Simulation summary

Formula	Symmetry	Functional	Result
ScCd2	No. 191	HSE12s	cell volume V 66.47 Å³; number of atoms in the cell 3; volume per atom 22.16 Å³
KAgSe	No. 63	GGA-PBEsol	unit cell volume (Z = 4) 342.2 Å³; volume per atom 28.51 Å³
Re4Se3Te5	No. 8	rev-vdW-DF2	conventional cell volume 558.5 Å³; number of formula units Z 2
CrRu3	No. 221	GGA-PBEsol	volume of the conventional unit cell 51.73 Å³; number of formula units Z 1
Sc2CS	P-4m2	r2SCAN meta-GGA	volume of the conventional unit cell (Z = 1) 79.04 Å³
MgSc3Ru2	P4/mmm	r2SCAN meta-GGA	cell volume 113.3 Å³; number of atoms in the cell 6; volume per atom 18.89 Å³
MnFe	No. 12	WC	unit-cell volume 80.85 Å³; number of atoms in the cell 8
KInSn	F-43m	PET-OMAD-S (machine-learned potential)	cell volume 388.8 Å³; number of atoms in the cell 12; volume per atom 32.40 Å³
Cr3Si-type V3Ge	-	GGA-PBEsol	unit-cell volume 104.2 Å³; number of formula units Z 2
ZrGe3O8	No. 10	GGA-PBE	volume of the conventional unit cell (Z = 1) 128.3 Å³
Pd2InHf	No. 123	MACE-MPA-0 (machine-learned potential)	unit-cell volume (Z = 1) 74.20 Å³; volume per atom 18.55 Å³
K2RbBiF6	No. 146	vdW-DF-cx	unit-cell volume (hexagonal axes) 610.3 Å³; number of atoms in the cell 30; volume per atom 20.34 Å³
Hf2ZrC3	No. 139	PET-OMAD-S (machine-learned potential)	conventional cell volume (12 atoms) 148.9 Å³; volume per atom 12.41 Å³
Hf2CSn MAX phase	P63/mmc	GGA-PBE	conventional cell volume (8 atoms) 140.0 Å³; volume per atom 17.51 Å³
zinc-blende gallium(III) antimonide	-	GGA-PBE	unit cell volume (8 atoms) 240.3 Å³
FeRu3Ga12	No. 38	PET-OMat-S+D3(BJ) (machine-learned potential)	cell volume V (32 atoms) 546.8 Å³
SmRe2	P63/mmc	r2SCAN meta-GGA	unit cell volume (Z = 4) 228.6 Å³
InGaAl2As2Sb2	No. 9	SevenNet-l3i5 (machine-learned potential)	cell volume V 903.5 Å³; number of formula units Z 4
Na2InAlTe4	No. 82	HSE06+D3	unit cell volume 522.4 Å³; number of formula units Z 2; volume per atom 32.65 Å³
Mg4CoNi	F-43m	r2SCAN meta-GGA	cell volume V (96 atoms) 1641 Å³; volume per atom 17.09 Å³
PtIrGeSi	No. 31	PET-OMat-S (machine-learned potential)	cell volume V 124.9 Å³; number of atoms in the cell 8
rock-salt niobium(IV) carbide	No. 225	CHGNet 0.3.0 (machine-learned potential)	volume of the conventional unit cell 91.50 Å³; number of formula units Z 4
barium hypomanganate	No. 166	GGA-PBEsol	unit cell volume (hexagonal axes, Z = 3) 589.1 Å³
ZrTiSi4	F222	GGA-PBEsol	cell volume (24 atoms) 361.9 Å³
IrPtGe2	No. 31	DFT-LDA	volume of the unit cell 122.9 Å³; number of atoms in the cell 8
Rh4Pd5Ge4	I4/m	r2SCAN meta-GGA	cell volume V (26 atoms) 381.2 Å³; volume per atom 14.66 Å³
Fr4HgSb2	No. 166	r2SCAN+rVV10	unit-cell volume (hexagonal axes) 1163 Å³; number of atoms in the cell 21
Li3Al2H8(BH4)	No. 4	r2SCAN meta-GGA	cell volume (Z = 2) 445.3 Å³
TaNb3N4	C2/c	PET-OMat-S (machine-learned potential)	unit-cell volume 348.3 Å³; number of formula units Z 4
Rb4Tl3AgBr8	R-3m	r2SCAN+rVV10	volume of the conventional unit cell (hexagonal axes) 1734 Å³; number of atoms in the cell 48
W3Mo2	No. 166	GGA-PBEsol	cell volume (hexagonal axes) 233.3 Å³; number of formula units Z 3; volume per atom 15.56 Å³
Ni5Pd3B4	No. 8	BEEF-vdW	cell volume (24 atoms) 260.8 Å³; volume per atom 10.87 Å³